Calculated properties

| Compound | Space group | Case | Method | Remark | Result |
|---|---|---|---|---|---|
| KHfS2F | P2_1/m | Hf vacancy (V_Hf) | r²SCAN with HSE06 band edges | - | (+3/+2) CTL above the VBM 0.06 eV; (+3/+2) CTL below the CBM 2.69 eV; (-2/-4) CTL above the VBM 2.26 eV; (-2/-4) CTL below the CBM 0.49 eV |
| cotunnite-type CaH2 | Pnma | In on Ca's site | HSE06 hybrid DFT | - | (+1/-1) CTL above the VBM 2.47 eV; (+1/-1) CTL below the CBM 1.58 eV |
| Hg2BeTe3 | Cmc2_1 | F-on-Te substitution (F_Te), Wyck. 8b, frac. coords. 0.15 0.19 0.39 | HSE06 hybrid DFT | - | (+1/-1) CTL above the VBM 0.80 eV; (+1/-1) CTL below the CBM 0.42 eV |
| ZnAl2S4 | Fd-3m | Al vacancy (V_Al) | r²SCAN with HSE06 band edges | further charges may be stable | (+3/+2) CTL above the VBM 0.19 eV; (+3/+2) CTL below the CBM 3.25 eV; (+2/+1) CTL above the VBM 0.67 eV; (+2/+1) CTL below the CBM 2.76 eV; (+1/-1) CTL above the VBM 1.37 eV; (+1/-1) CTL below the CBM 2.06 eV |
| ZrO2 glass | - | Ni interstitial defect (Ni_i), ⟨…⟩ over sites | r2SCAN meta-GGA | the same calculation in HSE06 failed its lab check; a learned potential made the glass | (+3/+2) CTL above the VBM 0.46 eV; (+2/+1) CTL above the VBM 2.14 eV; (+1/0) CTL above the VBM 2.99 eV |
| Be2Ge2AsP3 | C2 | Sb-on-Ge substitution (Sb_Ge) | r²SCAN with HSE06 band edges | - | (+1/0) CTL above the VBM 1.31 eV; (+1/0) CTL below the CBM 0.17 eV |
| AlN glass | - | Ni-on-Al substitution (Ni_Al), ⟨…⟩ over sites | r2SCAN meta-GGA | the same calculation in HSE06 failed its lab check in oxides; a learned potential made the glass | (+1/0) CTL above the VBM 0.07 eV; (0/-1) CTL above the VBM 0.80 eV; (-1/-2) CTL above the VBM 2.46 eV; (+1/-1) CTL above the VBM 0.43 eV |
| Sc2S3 | C2/m | native S interstitial (S_i) | HSE06 hybrid DFT | further charges may be stable | (+2/0) CTL above the VBM 0.27 eV; (+2/0) CTL below the CBM 1.64 eV |